compound, theory, shortest interatomic distance across the interface [angstrom], potential step due to the interface dipole [eV]
Pm-3m LiTl(110) on P213 RuGe(110), r²SCAN+rVV10, 2.51, -1.58